Computed values

## Ag2Cr2TiS6 in P-31m
r2SCAN meta-GGA results
magnitude of e²qQ/h at the S site: 4.46 MHz
highest zero-field quadrupole resonance frequency of the S nuclei: 2.52 MHz